Simulation summary

HISS gives rhombohedral FeBr$_{3}$ (space group R$\bar{3}$, No. 148) (remark: doubtful: the k-points may have missed a band edge, or a crossing of bands) a calculated band gap of 3.14 eV.